According to r2SCAN+rVV10, Ba4O3 (P-43m) has a per-axis rms displacement of Ba atoms from equilibrium at 0 K of 0.043 Å and a per-axis rms displacement of O atoms from equilibrium at 0 K of 0.071 Å.
At the r2SCAN meta-GGA level, apatite-type V3Ba5O12F shows a per-axis rms displacement of Ba atoms from equilibrium at 0 K of 0.039 Å, a per-axis rms displacement of V atoms from equilibrium at 0 K of 0.040 Å, a per-axis rms displacement of O atoms from equilibrium at 0 K of 0.067 Å and a per-axis rms displacement of F atoms from equilibrium at 0 K of 0.080 Å.
According to r2SCAN+rVV10, NdKSiS4 (P2_1) has a per-axis rms displacement of K atoms from equilibrium at 0 K of 0.069 Å, a per-axis rms displacement of Nd atoms from equilibrium at 0 K of 0.039 Å, a per-axis rms displacement of Si atoms from equilibrium at 0 K of 0.049 Å and a per-axis rms displacement of S atoms from equilibrium at 0 K of 0.056 Å.
According to r2SCAN+U, K2MnF5·H2O (P2_1/m) has a per-axis rms displacement of K atoms from equilibrium at 0 K of 0.066 Å, a per-axis rms displacement of Mn atoms from equilibrium at 0 K of 0.045 Å, a per-axis rms displacement of O atoms from equilibrium at 0 K of 0.084 Å, a per-axis rms displacement of H atoms from equilibrium at 0 K of 0.143 Å and a per-axis rms displacement of F atoms from equilibrium at 0 K of 0.075 Å.
According to r2SCAN meta-GGA, IrPdCaO6 (P-31c) has a per-axis rms displacement of Ca atoms from equilibrium at 0 K of 0.049 Å, a per-axis rms displacement of Pd atoms from equilibrium at 0 K of 0.031 Å, a per-axis rms displacement of Ir atoms from equilibrium at 0 K of 0.028 Å and a per-axis rms displacement of O atoms from equilibrium at 0 K of 0.055 Å.
According to r2SCAN+U, BaNi2(PO4)2 (R-3) has a per-axis rms displacement of Ba atoms from equilibrium at 0 K of 0.039 Å, a per-axis rms displacement of Ni atoms from equilibrium at 0 K of 0.039 Å, a per-axis rms displacement of P atoms from equilibrium at 0 K of 0.039 Å and a per-axis rms displacement of O atoms from equilibrium at 0 K of 0.055 Å.
According to r2SCAN meta-GGA, GdBaF5 (C2/c) has a per-axis rms displacement of Ba atoms from equilibrium at 0 K of 0.038 Å, a per-axis rms displacement of Gd atoms from equilibrium at 0 K of 0.032 Å and a per-axis rms displacement of F atoms from equilibrium at 0 K of 0.065 Å.
According to r2SCAN meta-GGA, CrMgN2 (P6_3/mmc) has a per-axis rms displacement of Mg atoms from equilibrium at 0 K of 0.045 Å, a per-axis rms displacement of Cr atoms from equilibrium at 0 K of 0.032 Å and a per-axis rms displacement of N atoms from equilibrium at 0 K of 0.047 Å.
According to r2SCAN+U, CoZnCuF6 (C2/c) has a per-axis rms displacement of Cu atoms from equilibrium at 0 K of 0.042 Å, a per-axis rms displacement of Zn atoms from equilibrium at 0 K of 0.044 Å, a per-axis rms displacement of Co atoms from equilibrium at 0 K of 0.043 Å and a per-axis rms displacement of F atoms from equilibrium at 0 K of 0.062 Å.
According to r2SCAN+U, MoZrO4 (C2/m) has a per-axis rms displacement of Zr atoms from equilibrium at 0 K of 0.035 Å, a per-axis rms displacement of Mo atoms from equilibrium at 0 K of 0.031 Å and a per-axis rms displacement of O atoms from equilibrium at 0 K of 0.055 Å.